Calculated properties

With r2SCAN+rVV10, we obtain for Mo2TeSe3 [No. 12] a unit cell volume of 528.3 Å³ and a number of formula units Z of 4. With r2SCAN+D4, we obtain for CS3Cl4 [No. 2] a unit cell volume of 457.6 Å³, a number of atoms in the cell of 16 and a volume per atom of 28.60 Å³. Calculations on C4H8Cl2N8Zn [No. 2] with r2SCAN+rVV10 yield a unit cell volume of 532.2 Å³ and a number of formula units Z of 2. With PET-MAD-S 1.6 (machine-learned potential), we obtain for NiAs-type PtSb [P63/mmc] a unit cell volume of 83.65 Å³ and a number of atoms in the cell of 4. Calculations on Rb3KI8 [Cm] with DFT (r2SCAN) yield a unit cell volume (24 atoms) of 1221 Å³. Calculations on HfW4Si3C8 [P3m1] with PET-MAD-S 1.6 (machine-learned potential) yield a unit cell volume of 194.9 Å³ and a number of atoms in the cell of 16. With DFT (PBE), we obtain for CoNiSb2 [P4mm] a unit cell volume (Z = 1) of 69.23 Å³. Calculations on La2AlGe2 [No. 71] with DFT (PBEsol) yield a unit cell volume of 237.1 Å³, a number of atoms in the cell of 10 and a volume per atom of 23.71 Å³.